Computed values

[r2SCAN+rVV10 with HSE06 band edges] cubic C(110)/SrIn2P2(0001) interface: band offset VBM(C) − VBM(SrIn2P2) = -1.76 eV, band offset CBM(C) − CBM(SrIn2P2) = 2.54 eV
[PBEsol] BaPdO3 (P63mc) (remark: doubtful): directionally averaged hole effective mass (harmonic mean) = 3.161 m_e
[r2SCAN] As2Pd2Sr (I4/mmm): width of the hyperbolic frequency range = 0.00 eV, average interband dielectric loss factor ε″ over the 800–2500 nm band = 26
[r2SCAN+rVV10] GdSiI (P-3m1): mean Bader basin volume V_Bader of Gd = 18.2 Å³, mean Bader basin volume V_Bader of Si = 21.0 Å³, mean Bader basin volume V_Bader of I = 44.0 Å³
[r2SCAN+rVV10] C20H16N2O2 (P-1): ratio of bulk modulus to shear modulus = 2.18, vl = 4.21 km s⁻¹, vt = 2.25 km s⁻¹, average elastic wave velocity vm = 2.51 km s⁻¹, Debye temperature = 356 K, lower limit of lattice thermal conductivity = 1.1 W/mK
[r2SCAN] Co4CrMn3 (I4/mmm): Cr-site Vzz = 0.40 ×10²¹ V/m², electric field gradient asymmetry η at the chromium nucleus = 0.00, Cr quadrupolar coupling constant CQ (absolute value) = 1.44 MHz, max. NQR freq. (Cr) = 0.718 MHz, Co-site Vzz = 1.66 ×10²¹ V/m², electric field gradient asymmetry η at the cobalt nucleus = 0.71
[HSE06] LiCmCu2P2 (P-3m1): computed energy gap = 0.00 eV
[r2SCAN+rVV10] BrClHSc (P63mc): E above hull = 4 meV per atom, cohesive energy (E_coh) = 4.05 eV per atom, D_calc = 3.72 g cm⁻³
[PBEsol] BiIn5Ni2Pd2 (P3m1): volume per atom = 19.3 A^3/atom
[PET-OMat-S (machine-learned potential)] Ni2PtRu (P4/mmm), (110) surface plane, 9.3 Å slab: E_surf = 2.33 J m-2
[HSE06] Y5Bi4Sb (I4/m): computed energy gap = 0.00 eV
[r2SCAN] Fe2VZn (Fm-3m): λ_dip (reflectance) = 410 nm, reflectance R(λ_dip) = 50 %
[r2SCAN+rVV10 shifted to the HSE06 gap] C12H11IN2O (P-1): index of refraction at 48° to the b-axis for a wavelength of 589 nm = 1.71, refractive index at 589 nm in a direction 34° from the a axis = 1.88, refractive index at 23° from [001] at a wavelength of 589 nm = 2.01
[r2SCAN] Ag4BaSe3 (Cmcm): effective electron mass in the a direction = 0.15 m_e, electron effective mass along [001] = 0.19 m_e, electron effective mass along b = 0.40 m_e
[r2SCAN+rVV10] C7H6N2O2S (Pna21): E above hull = 387 meV per atom, cohesive energy (E_coh) = 4.86 eV per atom, D_calc = 1.54 g cm⁻³
[r2SCAN] BaPdAs (P63/mmc), (11-24) surface: work function Φ = 3.28 eV